Calculated properties

r²SCAN gives Pt2Al3 with indium occupying 1 out of 12 aluminum sites a relative volume change upon formation from the pure elements of 0.642 %, a formation enthalpy of -1.027 eV/atom and a formation energy relative to competing phases of 0.022 eV/atom. r²SCAN predicts that Au5Sn with Cu on 2 of 20 Au sites and Al on 1 of 4 Sn sites has a relative volume change upon formation from the pure elements of -2.90 %, a formation enthalpy of -0.0610 eV/atom and a formation energy relative to competing phases of 0.040 eV/atom. r²SCAN predicts that Cu7In3 with 6 of 28 Cu atoms replaced by Zn and 2 of 12 In atoms by Ga has a relative volume change upon formation from the pure elements of -9.19 %, a formation enthalpy of -0.0519 eV/atom and a formation energy relative to competing phases of 0.017 eV/atom.